Calculated properties

Ir-Cu-In compound IrCuIn2 in P4/mmm, #123; r2SCAN+SOC; unit cell volume: 67.21 Å³; number of atoms in the cell: 4
titanium(II) oxide in Pmm2, #25; r2SCAN+U; unit cell volume: 75.06 Å³; number of formula units Z: 3; volume per atom: 12.51 Å³
IrCu3 in P63/mmc; DFT (r2SCAN); volume of the unit cell (8 atoms): 98.01 Å³
Ag-Al compound Ag4Al in Cmmm, #65; GAM; conventional cell volume: 200.9 Å³; number of atoms in the cell: 10
K3Cu2MgF9 (potassium copper magnesium fluoride) in Cmcm, #63; DFT (r2SCAN); unit cell volume (60 atoms): 777.0 Å³
VMoSi4 (vanadium molybdenum silicide) in Cmmm, #65; PET-OMat-S (machine-learned potential); unit cell volume (12 atoms): 159.3 Å³; volume per atom: 13.27 Å³
InCoS2 (indium cobalt sulfide) in R-3m, #166; DFT (PBEsol); unit-cell volume (hexagonal axes): 218.3 Å³; number of atoms in the cell: 12
Ti-Co-Cu-In compound TiCoCuIn in F-43m, #216; DFT (LDA); cell volume V: 216.2 Å³; number of formula units Z: 4
InAl2S4 (indium aluminum sulfide) in Fd-3m, #227; DFT (r2SCAN); conventional cell volume (56 atoms): 1141 Å³
CuMgCoO3 (copper magnesium cobalt oxide) in P4/nmm, #129; r2SCAN+U; conventional cell volume (Z = 2): 113.4 Å³
Ca5Ta4O15 (calcium tantalum oxide) in P-3c1, #165; hybrid DFT (HSE06); unit cell volume (48 atoms): 606.2 Å³; volume per atom: 12.63 Å³
Sc-Ni-Cu compound Sc2Ni3Cu in P63/mmc, #194; DFT (r2SCAN); conventional cell volume: 164.4 Å³; number of atoms in the cell: 12
AgIn2AsS2 in I-4m2, #119; r2SCAN+rVV10; volume of the unit cell (Z = 2): 306.4 Å³
TiAl3-type Pd3In in I4/mmm, #139; SCAN; cell volume V: 126.8 Å³; number of formula units Z: 2
InB3P4 in P-43m, #215; CHGNet 0.3.0+D3(BJ) (machine-learned potential); conventional cell volume (Z = 1): 111.7 Å³
Cs3Li3Bi2 in R-3m; hybrid DFT (HSE06); conventional cell volume (hexagonal axes): 1002 Å³; number of formula units Z: 3
Ba2Ta5Nb10O32 (barium tantalum niobium oxide) in P1, #1; DFT (r2SCAN); unit cell volume: 625.7 Å³; number of formula units Z: 1
ordered Sn0.75Si1.25C in Pm, #6; DFT (r2SCAN); unit-cell volume: 193.1 Å³; number of atoms in the cell: 12
InRhTiO5 (indium rhodium titanium oxide) in R3m, #160; DFT (r2SCAN); cell volume (hexagonal axes): 286.1 Å³; number of atoms in the cell: 24; volume per atom: 11.92 Å³
Rb2SbNbO6 in Fm-3m, #225; DFT (r2SCAN); unit cell volume (40 atoms): 522.7 Å³
ordered Ta0.5Nb0.5N in P-3m1, #164; DFT (PBEsol); cell volume V (8 atoms): 83.50 Å³
Y2Au2Pb in P42/mnm; DFT (PBEsol); volume of the conventional unit cell (20 atoms): 463.5 Å³; volume per atom: 23.17 Å³
ZnInGaS4 in I-4; r2SCAN+rVV10; volume of the conventional unit cell: 307.7 Å³; number of formula units Z: 2; volume per atom: 21.98 Å³
Hg-1201 in P4/mmm, #123; DFT (r2SCAN); volume of the conventional unit cell (Z = 1): 145.6 Å³
OsC2O2I2 in Pbca, #61; r2SCAN+rVV10; unit-cell volume: 1334 Å³; number of atoms in the cell: 56; volume per atom: 23.82 Å³
Ta2WO8 (tantalum tungsten oxide) in Cm, #8; MACE-MPA-0 (machine-learned potential) (remark: doubtful); unit cell volume: 315.2 Å³; number of atoms in the cell: 22
Hf2ZrS5Se in P3m1, #156; PBE+D3(BJ); volume of the conventional unit cell (Z = 1): 198.8 Å³
ZrAgGe2 in P4/nmm; DFT (r2SCAN); conventional cell volume: 144.5 Å³; number of formula units Z: 2
BeCd3Se4 (beryllium cadmium selenide) in I-42m, #121; DFT (r2SCAN); unit cell volume: 405.6 Å³; number of formula units Z: 2
Pd-Au-Mg compound PdAuMg in I4mm, #107; SevenNet-l3i5 (machine-learned potential); conventional cell volume (6 atoms): 102.7 Å³
In2PSb in R3m, #160; PET-MAD-S 1.6 (machine-learned potential); conventional cell volume (hexagonal axes): 361.5 Å³; number of formula units Z: 3
In4NPAs2 in R3m, #160; PET-OMat-S (machine-learned potential); unit cell volume (hexagonal axes, Z = 3): 605.7 Å³